DFT (r2SCAN) predicts that TiO2(B) (C2/m) (partner: Cu(001)) has a r²SCAN adhesion energy per unit area on copper (001) of 0.43 J/m², a wetting ratio with the copper (001) surface calculated using the r²SCAN meta-GGA of 0.12 and an interfacial energy with Cu(001) (r2SCAN) of 1.94 J/m².